{"compound": "Ba3SnP4", "space_group": "Pnma, no. 62", "method": "r2SCAN+rVV10", "mean Ba Bader volume [Å3]": 28.3, "mean Sn Bader volume [Å3]": 21.9, "mean P Bader volume [Å3]": 32.0}
{"compound": "Sr4PdTi3O12", "space_group": "P-1, no. 2", "method": "DFT-r2SCAN", "mean Sr Bader volume [Å3]": 15.4, "mean Pd Bader volume [Å3]": 10.3, "mean Ti Bader volume [Å3]": 6.7, "mean O Bader volume [Å3]": 12.2}
{"compound": "SrPdCuSb2", "space_group": "P4/nmm, no. 129", "method": "DFT-r2SCAN", "mean Sr Bader volume [Å3]": 19.6, "mean Pd Bader volume [Å3]": 22.9, "mean Cu Bader volume [Å3]": 16.9, "mean Sb Bader volume [Å3]": 27.8}
{"compound": "Pd2AgZn2", "space_group": "P4/mbm", "method": "DFT-r2SCAN", "mean Pd Bader volume [Å3]": 17.4, "mean Ag Bader volume [Å3]": 17.5, "mean Zn Bader volume [Å3]": 11.6}
{"compound": "IrSn3Ge", "space_group": "C2/m, no. 12", "method": "DFT-r2SCAN", "mean Ir Bader volume [Å3]": 22.8, "mean Sn Bader volume [Å3]": 23.4, "mean Ge Bader volume [Å3]": 19.4}
{"compound": "Ba2AgAuP2", "space_group": "P-6m2", "method": "r2SCAN+rVV10", "mean Ba Bader volume [Å3]": 25.7, "mean Ag Bader volume [Å3]": 22.7, "mean Au Bader volume [Å3]": 26.1, "mean P Bader volume [Å3]": 26.5}
{"compound": "SrZnO2", "space_group": "Pna21, no. 33", "method": "DFT-r2SCAN", "mean Sr Bader volume [Å3]": 18.5, "mean Zn Bader volume [Å3]": 11.6, "mean O Bader volume [Å3]": 16.3}
{"compound": "HfGaSi", "space_group": "Cmcm", "method": "DFT-r2SCAN", "mean Hf Bader volume [Å3]": 14.2, "mean Ga Bader volume [Å3]": 17.7, "mean Si Bader volume [Å3]": 18.7}
{"compound": "Rb2HgTe2", "space_group": "Ibam, no. 72", "method": "r2SCAN+rVV10", "mean Rb Bader volume [Å3]": 31.4, "mean Hg Bader volume [Å3]": 26.1, "mean Te Bader volume [Å3]": 56.6}
{"compound": "Ti2FeGa3", "space_group": "P63/mmc, no. 194", "method": "DFT-r2SCAN", "mean Ti Bader volume [Å3]": 12.1, "mean Fe Bader volume [Å3]": 14.9, "mean Ga Bader volume [Å3]": 16.2}
{"compound": "Zr2ZnGa", "space_group": "P4/mmm, no. 123", "method": "DFT-r2SCAN", "mean Zr Bader volume [Å3]": 16.6, "mean Zn Bader volume [Å3]": 19.0, "mean Ga Bader volume [Å3]": 21.6}
{"compound": "Ta3Nb2In", "space_group": "C2/m, no. 12", "method": "DFT-r2SCAN", "mean Ta Bader volume [Å3]": 18.5, "mean Nb Bader volume [Å3]": 17.7, "mean In Bader volume [Å3]": 20.6}